AgInMnS$_{3}$ in P1 / r2SCAN / volume of the unit cell 141.2 Å³ / number of atoms in the cell 6